Crystal & Symmetry & Theory & Result \\
\hline
trigonal HgZn$_{2}$S$_{2}$Se & No. 156 & DFT-PBEsol & cell volume V 133.2 Å³; number of formula units Z 1 \\
trigonal Ge$_{5}$Si$_{3}$ & No. 156 & PET-OMAD-S (machine-learned potential) & cell volume V (8 atoms) 172.8 Å³; volume per atom 21.60 Å³ \\
zinc blende aluminum nitride & - & LAK & cell volume V (Z = 4) 83.95 Å³; volume per atom 10.49 Å³ \\
Cu2BiO3 & P21/c & SevenNet-0 (machine-learned potential) & cell volume V 332.9 Å³; number of formula units Z 4 \\
orthorhombic Ca$_{2}$ZnO$_{3}$ & No. 71 & DFT-HSE06 & cell volume V 148.7 Å³; number of formula units Z 2 \\
clinopyroxene NaTiSi$_{2}$O$_{6}$ & - & MACE-MPA-0 (machine-learned potential) & cell volume V (40 atoms) 454.5 Å³ \\
HfTa3C2 & C2/m & DFT-PBEsol & cell volume V 338.9 Å³; number of atoms in the cell 24 \\
monoclinic Mo$_{2}$Ru$_{2}$CN & No. 6 & HISS & cell volume V 66.81 Å³; number of atoms in the cell 6 \\
monoclinic Ga$_{3}$AlPAs$_{3}$ & No. 6 & GFN1-xTB (tight binding) & cell volume V 184.3 Å³; number of atoms in the cell 8 \\
scheelite strontium tungstate & - & DFT-r2SCAN & cell volume V 352.3 Å³; number of formula units Z 4 \\
Mg3In2 & P-3m1 & DFT-r2SCAN & cell volume V (Z = 1) 125.8 Å³; volume per atom 25.15 Å³ \\
Bi2FeAlO6 & C2/m & MACE-MPA-0 (machine-learned potential) & cell volume V 243.0 Å³; number of formula units Z 2; volume per atom 12.15 Å³ \\